GaAl3B2N6 (space group P3m1) by PBE -> cell volume 111.8 Å³, number of formula units Z 1, volume per atom 9.313 Å³
TiMo2 (space group I4/mmm) by r2SCAN+rVV10 -> cell volume (6 atoms) 93.94 Å³
tetragonal niobium palladium phosphide (Nb5Pd4P4) (space group I4/m) by r2SCAN -> cell volume (26 atoms) 390.5 Å³, volume per atom 15.02 Å³
orthorhombic LiCuAg3Zn4 intermetallic (space group Imm2) by SevenNet-0 (machine-learned potential) -> cell volume 276.6 Å³, number of formula units Z 2
tetragonal RbMgH2Cl (space group P4/mmm) by PET-MAD-S 1.6 (machine-learned potential) -> cell volume (5 atoms) 93.60 Å³
rhombohedral Ti2Pd2GeSi (space group R3m) by r2SCAN+rVV10 -> cell volume (hexagonal axes) 604.9 Å³, number of formula units Z 6
rhombohedral V2CO (space group R-3m) by PET-OMat-S (machine-learned potential) -> cell volume (hexagonal axes, 12 atoms) 119.5 Å³, volume per atom 9.955 Å³
hexagonal lithium strontium arsenide (LiSrAs) (space group P63/mmc) by r2SCAN+rVV10 -> cell volume 140.8 Å³, number of formula units Z 2